Computed values

Q: What does PBEsol give for CaF6Ti (space group Fm-3m)?
A: The conventional cell volume is 558.0 Å³ and the number of formula units Z is 4.

Task: estimate the GFN1-xTB (tight binding) result for PbSi9 (space group R3m).
Answer: conventional cell volume (hexagonal axes, Z = 3) 709.7 Å³

Q: What does r²SCAN give for BCa3O3Sb (space group P63/mmc)?
A: The conventional cell volume is 290.6 Å³, the number of formula units Z is 2 and the volume per atom is 18.16 Å³.

Q: What does r²SCAN give for F4MnZn (space group P-1) (remark: not the ground state)?
A: The conventional cell volume (24 atoms) is 289.2 Å³ and the volume per atom is 12.05 Å³.

Q: What does MACE-MPA-0 (machine-learned potential) give for InGaAlN3 (space group Cc)?
A: The conventional cell volume (24 atoms) is 300.3 Å³.

Q: What does r²SCAN give for Y5Fe2Cu (space group I4/mcm)?
A: The conventional cell volume is 783.0 Å³ and the number of atoms in the cell is 32.

Task: estimate the r2SCAN+SOC result for CuHfPdSn (space group F-43m).
Answer: conventional cell volume (Z = 4) 271.2 Å³

Q: What does HISS give for wurtzite BeO?
A: The conventional cell volume is 27.04 Å³ and the number of formula units Z is 2.

Q: What does r²SCAN give for Al3In5N8 (space group P3m1)?
A: The conventional cell volume is 217.8 Å³ and the number of formula units Z is 1.

Task: estimate the PBEsol result for HgMnS2 (space group P3m1).
Answer: conventional cell volume (12 atoms) 279.1 Å³ and volume per atom 23.25 Å³

Q: What does vdW-DF-cx give for CsKAgSb (space group P21/m)?
A: The conventional cell volume (8 atoms) is 293.4 Å³.

Task: estimate the PET-OMAD-S (machine-learned potential) result for Sr4Pd3Au5Sn2Ge6 (space group Fmm2).
Answer: conventional cell volume 1692 Å³ and number of atoms in the cell 80

Task: estimate the r²SCAN result for Pd8Zn (space group I4/mmm).
Answer: conventional cell volume (Z = 2) 265.0 Å³

Task: estimate the PBE result for Al5GaN6 (space group P31m).
Answer: conventional cell volume (Z = 1) 129.8 Å³

Task: estimate the r2SCAN+D3(BJ) result for Ag3Bi2K3 (space group P-6m2).
Answer: conventional cell volume 243.4 Å³ and number of formula units Z 1

Q: What does AM05 give for CdMg2Se4Zn (space group Amm2)?
A: The conventional cell volume is 415.5 Å³ and the number of formula units Z is 2.

Task: estimate the rev-vdW-DF2 result for Cl4OW (space group I4).
Answer: conventional cell volume 277.4 Å³ and number of atoms in the cell 12

Q: What does rVV10 give for Ca2O6RuTi (space group P4/mmm)?
A: The conventional cell volume is 119.0 Å³, the number of atoms in the cell is 10 and the volume per atom is 11.90 Å³.

Task: estimate the PBE result for YPt4Al2 (space group P42/mnm).
Answer: conventional cell volume 242.2 Å³ and number of formula units Z 2

Q: What does r2SCAN+rVV10 give for PuRbRhS3 (space group P21/m)?
A: The conventional cell volume is 313.7 Å³, the number of atoms in the cell is 12 and the volume per atom is 26.14 Å³.

Q: What does PET-OMAD-S (machine-learned potential) give for GaIn2P2Sb (space group P3m1)?
A: The conventional cell volume is 158.2 Å³ and the number of formula units Z is 1.

Q: What does r²SCAN give for MnO7Si2Sr2 melilite?
A: The conventional cell volume is 340.8 Å³ and the number of formula units Z is 2.

Q: What does vdW-DF-cx give for spinel Cu2GeO4 (space group I41/amd)?
A: The conventional cell volume is 302.6 Å³ and the number of formula units Z is 4.

Q: What does LDA give for Br3FK4 (space group Pm-3m)?
A: The conventional cell volume (Z = 1) is 238.0 Å³.

Q: What does PBE+U give for RbFePO4 (space group P21)?
A: The conventional cell volume (28 atoms) is 456.4 Å³ and the volume per atom is 16.30 Å³.

Q: What does r2SCAN0 give for alarsite (AlAsO4)?
A: The conventional cell volume is 246.1 Å³, the number of atoms in the cell is 18 and the volume per atom is 13.67 Å³.

Task: estimate the HSE06 result for CaScTaIr2 (space group I-4m2).
Answer: conventional cell volume 208.9 Å³, number of formula units Z 2 and volume per atom 20.89 Å³

Task: estimate the HSE06 result for AuPd4Sc (space group F-43m).
Answer: conventional cell volume 398.7 Å³, number of atoms in the cell 24 and volume per atom 16.61 Å³

Task: estimate the PBEsol result for PtPb (space group P63/mmc).
Answer: conventional cell volume (4 atoms) 87.56 Å³

Task: estimate the SevenNet-0 (machine-learned potential) result for IrPd (space group I41/amd).
Answer: conventional cell volume (Z = 4) 118.0 Å³

Q: What does PBE give for 4H hexagonal Ag?
A: The conventional cell volume is 71.61 Å³ and the number of atoms in the cell is 4.

Q: What does PET-OMAD-S (machine-learned potential) give for Ti4MoWAl6 (space group C2/m)?
A: The conventional cell volume is 369.2 Å³ and the number of formula units Z is 2.